According to r²SCAN, AlNb2O6 (P42/mnm) has a volume of the unit cell of 193.0 Å³ and a number of atoms in the cell of 18.